Simulation summary

compound, space group, functional, result
Ni2 Pd4 Pt3, #42, EAM (force field), unit cell volume (36 atoms) 500.0 Å³
β′-As2Te3, P21/m, r2SCAN+rVV10, unit cell volume (40 atoms) 1145 Å³
Ag2 Cu1 In1, #123, vdW-DF-cx, cell volume (Z = 1) 67.89 Å³; volume per atom 16.97 Å³
AlGaTeSe4, I-4, DFT (LDA), cell volume V 337.5 Å³; number of atoms in the cell 14; volume per atom 24.11 Å³
elpasolite Cs2NaTlF6, -, DFT-PBE, volume of the unit cell (40 atoms) 777.2 Å³
As2 B3 Ga1 N2, #25, r2SCAN+D3(BJ), conventional cell volume 115.9 Å³; number of formula units Z 1
Nb4 O14 Ru3, #136, SCAN, cell volume V (Z = 2) 473.8 Å³; volume per atom 11.28 Å³
Ac1 Li2 Na1 P2, #164, B1WC, unit-cell volume 118.7 Å³; number of atoms in the cell 6
Be1 Mg3 Se1 Te3, #25, DFT-HSE06, volume of the conventional unit cell 230.4 Å³; number of formula units Z 1
WAlS4, Cmmm, AM05, cell volume (12 atoms) 225.4 Å³
N1 P1 Y10, #10, SG4, unit cell volume 334.2 Å³; number of formula units Z 1; volume per atom 27.85 Å³
Al3 Ge1 Mn1, #25, DFT-r2SCAN, unit cell volume 328.4 Å³; number of formula units Z 4
Ge1 Si3 Ti2, #5, DFT-PBEsol, unit cell volume (12 atoms) 170.6 Å³
LaLuZrGa2, I-4m2, r2SCAN+SOC, cell volume V 248.5 Å³; number of formula units Z 2; volume per atom 24.85 Å³
Ge2 Hf3 Ru3 Si1, #189, DFT-r2SCAN, unit cell volume (Z = 1) 143.1 Å³
Nb1 O24 Pb8 Ti7, #221, DFT-HSE06, unit cell volume (Z = 1) 488.8 Å³
Ti2Pt2InSb, I-42d, PET-OMat-S (machine-learned potential), volume of the conventional unit cell (24 atoms) 483.8 Å³; volume per atom 20.16 Å³
Mg2 Se5 Sn1 Zn2, #107, MACE-MPA-0 (machine-learned potential), unit cell volume (20 atoms) 440.0 Å³
Y2FeGe4, Amm2, DFT-r2SCAN, unit cell volume (Z = 2) 275.4 Å³; volume per atom 19.67 Å³
Bi1 Cl1 S1, #62, DFT-r2SCAN, volume of the unit cell (12 atoms) 336.4 Å³; volume per atom 28.03 Å³
Ge1 N1 O3 P1, #1, DFT-r2SCAN, unit cell volume 84.30 Å³; number of formula units Z 1; volume per atom 14.05 Å³
pyrite-type CdSe2, -, DFT-r2SCAN, unit cell volume 298.0 Å³; number of formula units Z 4; volume per atom 24.83 Å³
Al8 Co4 Y1, #139, DFT-PBEsol, unit cell volume (26 atoms) 362.9 Å³
Pt1 Si1 Ti1, #62, DFT-PBEsol, conventional cell volume (Z = 4) 174.5 Å³
Ti2Ir2NiCuAl2, P-4m2, optB86b-vdW, unit cell volume 110.3 Å³; number of atoms in the cell 8
Ca2 Cu1 Pd3, #166, DFT-r2SCAN, "volume of the unit cell (hexagonal axes, Z = 3) 327.6 Å³"
C1 Mo1 N1 Ti1, #160, MACE-MPA-0 (machine-learned potential), "unit-cell volume (hexagonal axes, 12 atoms) 119.1 Å³"
scheelite-type BaWO4, #88, PET-OMat-S (machine-learned potential), cell volume V (Z = 4) 424.3 Å³
SrGeMoO6, P312, PET-MAD-S 1.6 (machine-learned potential), unit cell volume 119.9 Å³; number of formula units Z 1; volume per atom 13.32 Å³
Pb5 S1 Se3 Te1, #107, DFT-r2SCAN, unit cell volume 607.5 Å³; number of formula units Z 2; volume per atom 30.38 Å³
Ga5P3As2, C2, DFT (LDA), unit-cell volume 418.6 Å³; number of formula units Z 2
Ag2 Al1 Sb1 Sr1, #107, DFT (LDA), volume of the unit cell (10 atoms) 221.6 Å³; volume per atom 22.16 Å³